## C<sub>4</sub>H<sub>8</sub>Br<sub>4</sub>O<sub>2</sub>Sn (space group #60)
r2SCAN+rVV10 results
incompressibility: 16 GPa

## Cu<sub>2</sub>ZnPbSe<sub>4</sub> (space group #82)
r2SCAN meta-GGA results
lowest zone-center optical phonon frequency (negative if imaginary): 58.21 cm⁻¹
lattice thermal conductivity at 300 K, averaged over x, y and z: 4.944 W/mK
κ<sub>L</sub> perpendicular to c at 300 K: 4.997 W/mK
c-axis lattice thermal conductivity at 300 K: 4.836 W/mK
direction-averaged lattice contribution to the thermal conductivity at 300 K with every element isotopically pure: 4.983 W/mK

## Pd<sub>8</sub>Sn<sub>2</sub>Sb (space group #12)
r2SCAN meta-GGA results
ρλ figure of merit along the worst transport axis: 16.3 ×10⁻¹⁶ Ω m²

## Al<sub>2</sub>GeSe (space group #115)
HSE06 hybrid DFT results
atomic volume: 23.9 Å³ per atom

## NbO<sub>2</sub>F (niobium dioxyfluoride) (space group #9)
r2SCAN meta-GGA results
mean polar LO phonon energy: 82 meV

## rock-salt lithium hydride, structure from r2SCAN relaxation
G0W0@PBE results
theoretical smallest valence-to-conduction band separation at the same k-point: 5.01 eV

## RhPt4Cu4 (space group I4/mmm)
r2SCAN meta-GGA results
asymmetry parameter η of the Rh EFG tensor: 0.00
V<sub>zz</sub> at the Cu nucleus: -0.64 ×10²¹ V/m²
asymmetry parameter η of the Cu EFG tensor: 0.69
abs(C<sub>Q</sub>) for Cu: 3.40 MHz
maximum copper nuclear quadrupole resonance (NQR) frequency: 1.83 MHz

## RuRh<sub>6</sub>Ga (space group #123), 99Ru Mössbauer spectrum
r2SCAN meta-GGA results
Ru Mössbauer isomer shift with respect to ruthenium metal: -0.07 mm/s
Ru quadrupole coupling constant: -0.04 mm/s
V<sub>zz</sub> at the Ru nucleus: -0.49 ×10²¹ V/m²
asymmetry parameter η of the Ru EFG tensor: 0.00

## TiIrO3 (space group R-3m)
DFT (PBEsol) results
lowest zone-center optical phonon frequency (negative if imaginary): -512.7 cm⁻¹

## CsCdTlCl<sub>6</sub> (space group #149)
rev-vdW-DF2 results
theoretical minimum direct band gap: 2.172 eV

## galena (lead sulfide), lithium replacing lead, in the growth environment that most promotes this defect
r2SCAN+rVV10 with HSE06 band edges results
defect formation energy of the 0 charge state for E<sub>F</sub> at the valence band edge: 0.33 eV
defect formation energy of the -1 charge state for E<sub>F</sub> at the valence band edge: 0.34 eV

## La<sub>3</sub>Mg<sub>3</sub>Zn<sub>8</sub> (space group #71)
r2SCAN meta-GGA results
bare conduction-electron plasma energy E<sub>p</sub>: 3.07 eV
smallest principal Drude plasma energy ħω_p: 2.59 eV
lowest plasmon energy: 12.14 eV
localized surface plasmon resonance quality factor −ε<sub>1</sub>/ε<sub>2</sub> at 633 nm: 0.43
solar absorptance of an opaque sample: 35 %
luminous transmittance T<sub>lum</sub> for a 10 nm thin film: 23 %

## MgRuB (space group #63)
r2SCAN meta-GGA results
Drude plasma frequency: 4.78 eV
root-mean-square Fermi velocity: 6.02 ×10⁵ m/s
figure of merit ρ<sub>0λ</sub>: 13.5 ×10⁻¹⁶ Ω m²
lowest plasma frequency ω<sub>p</sub>: 4.46 eV
plasma frequency along the direction where it is highest: 5.19 eV
ρ × λ (best axis): 11.6 ×10⁻¹⁶ Ω m²

## Cu<sub>2</sub>PtSe<sub>4</sub> (space group #74)
r2SCAN meta-GGA results
minimum copper–selenium bond distance d<sub>min</sub>: 2.37 angstrom
minimum platinum–selenium bond distance d<sub>min</sub>: 2.51 angstrom

## Li<sub>4</sub>Pu<sub>3</sub>ZrS<sub>8</sub> (space group #166)
r2SCAN meta-GGA results
atomic volume: 20.6 Å³ per atom

## Nb<sub>2</sub>W<sub>3</sub>Mo (space group #65)
r2SCAN meta-GGA results
average Bader charge of Nb: 0.71 e
average Bader charge of W: -0.48 e
average Bader charge of Mo: 0.03 e